DFT results

Q: What does HSE06 give for C14H11F6N2OP (P-1)?
A: The computed band gap Eg is 2.85 eV.

Q: What does r2SCAN give for Ti2TaIr3 (Pmma)?
A: The main component Vzz of the EFG tensor at Ti is -1.44 ×10²¹ V/m², the EFG asymmetry (Ti) is 0.32, the absolute value of the nuclear quadrupole coupling constant of titanium is 8.60 MHz, the highest pure quadrupole resonance frequency of titanium is 1.82 MHz and the main component Vzz of the EFG tensor at Ta is 6.14 ×10²¹ V/m².

Q: What does PET-OMat-S (machine-learned potential) give for Hf2RhCu3Al2 (P3m1)?
A: The bulk modulus is 137 GPa.

Q: What does r2SCAN give for Fr2K4Zn2O5 (C2/m)?
A: The E_hull is 0.0 meV per atom, the volumetric mass density is 4.84 g/cm³ and the formation energy with SOC is -1.398 eV/atom.

Task: estimate the HISS result for a neutral Mg-on-Cd antisite (site 2 of 5) in MgCd5HgTe7 (P1) (28-atom cell).
Answer: computed widest band gap in the vicinity of the Fermi level 1.861 eV and computed electronic gap between occupied and empty levels 1.861 eV

Task: estimate the r2SCAN result for La3Ag4Ga4 (Immm).
Answer: PDOS(EF) of lanthanum 5d orbitals per eV per atom of La 1.13, PDOS(EF) of lanthanum 4f orbitals per eV per atom of La 0.11, PDOS(EF) of silver 4d orbitals per eV per atom of Ag 0.083, PDOS(EF) of gallium 4s orbitals per eV per atom of Ga 0.029 and PDOS(EF) of gallium 4p orbitals per eV per atom of Ga 0.70

Q: What does r²SCAN shifted to the HSE06 gap give for Cs3BiPa2O9 (P-3m1)?
A: The computed blueshift of the absorption onset from the bandgap is 0.16 eV, the photon energy at which the direct absorption coefficient reaches 10 μm⁻¹ is 2.85 eV, the optical absorption coefficient for vertical transitions at a wavelength of 589 nm is 0.00 per μm and the ideal solar cell efficiency for a 0.5 μm thick absorber with direct absorption only is 7.6 %.

Task: estimate the r²SCAN+rVV10 result for In2PaBr6 (P21/c).
Answer: RMS atomic displacement (In, a axis, 298 K) 0.241 angstrom, b-axis RMS displacement of In at 298 K 0.240 angstrom, root-mean-square displacement of indium along the c axis at 298 K 0.247 angstrom, RMS atomic displacement (Pa, a axis, 298 K) 0.167 angstrom, b-axis RMS displacement of Pa at 298 K 0.179 angstrom and root-mean-square displacement of protactinium along the c axis at 298 K 0.160 angstrom

Task: estimate the MACE-MPA-0 (machine-learned potential) result for InGa3AsSb3 (Cm) (remark: without LO-TO splitting).
Answer: highest optical phonon frequency at Γ 138 cm⁻¹

Q: What does r2SCAN give for Fe5NiRh2 (I4/mmm)?
A: The bulk modulus is 198 GPa.

Task: estimate the r²SCAN with HSE06 band edges result for Ti5Sn3 on AlN(000-1) (remark: this method failed its lab check).
Answer: ΦBn 2.61 eV and ΦBp 3.00 eV

Q: What does r²SCAN + spin-orbit coupling give for CB electrons in YGaF6 (Fm-3m)?
A: The peak thermoelectric power factor per relaxation time at 300 K is 3.3 ×10¹⁰ W/(m K² s), the peak thermoelectric power factor per relaxation time at 600 K is 9.0 ×10¹⁰ W/(m K² s) and the peak thermoelectric power factor per relaxation time at 900 K is 16 ×10¹⁰ W/(m K² s).

Q: What does r²SCAN with HSE06 band edges give for N vacancy in SrMgP3O2N5 (P21/c) (site 4e at 0.32 0.02 0.7) (remark: further charges may be stable)?
A: The ZPL energy for hole capture by the 0 charge state is 2.95 eV, the lattice relaxation energy for hole capture by the 0 charge state is 1.42 eV, the ⟨ħω⟩ (h⁺ capture, initial q = 0) is 66 meV, the S (Huang–Rhys, lower bound) for h⁺ capture at q = 0 is 21.7, the ΔEb (classical, nonradiative hole capture, q = 0) is 0.41 eV and the photoluminescence peak energy for radiative recombination of a valence-band hole with the defect in charge state 0 is 1.52 eV.

Task: estimate the r²SCAN+rVV10 result for C8H10Br2N6Zn (P-1).
Answer: conduction-band density-of-states effective mass 6.0 m0, conduction-band effective DOS at 300 K 3.7e+20 cm⁻³, E_CB2 − E_CB1 0.11 eV, effective hole mass 7.2 m0, mdh* 9.5 m0 and NV (300 K) 7.4e+20 cm⁻³

Q: What does r2SCAN give for Sr3MgGeN4 (Pnna) (remark: without LO-TO splitting)?
A: The highest optical phonon frequency at Γ is 655 cm⁻¹.

Q: What does r²SCAN+D3(BJ) give for La3HF2Cl6 (Cm) (remark: doubtful)?
A: The hole effective mass mh* harmonically averaged over directions is 4.298 m0.

Task: estimate the r2SCAN result for LaScAu4Zn2 (R-3m).
Answer: Bader volume averaged over La sites 21.6 Å^3, Bader volume averaged over Sc sites 10.3 Å^3, Bader volume averaged over Au sites 24.8 Å^3 and Bader volume averaged over Zn sites 14.2 Å^3

Task: estimate the r2SCAN result for VRuIrPt (Pmmm).
Answer: C_abs/V of a small sphere in water (400–700 nm) 6.1 μm²/μm³ and C_abs/V of a small sphere in water (700–1350 nm) 2.2 μm²/μm³

Q: What does r²SCAN+rVV10 give for amorphous In40Ga26Sn23Zn11 oxide (remark: a learned potential made the glass)?
A: The dielectric constant (electronic part) is 4.22 and the static permittivity εs is 15.9.

Q: What does r2SCAN give for GeO2 (Pna21)?
A: The cv at 298 K is 0.498 J g⁻¹ K⁻¹.

Q: What does N12 give for C16H8F6O6S2 (P-1) (at 1.5 GPa) (remark: doubtful)?
A: The electron effective mass m* is 2.71 m0.

Task: estimate the PBEsol result for Li2Si13C13 (R3m).
Answer: ΔEf -0.22 eV/atom

Task: estimate the r2SCAN result for a neutral V_Sr center in ordered Sr0.8Ca0.2O (I4/m) (Sr-rich).
Answer: energy of formation with atoms fixed at their unrelaxed positions 9.24 eV and ΔM_net 1.9 μB

Task: estimate the r²SCAN+U result for K2CoPt2O6 (C2/m).
Answer: NV (300 K) 5.7e+20 cm⁻³, splitting between the top valence band and the next same-spin band 0.00 eV and energy distance to the opposite-spin VBM 0.08 eV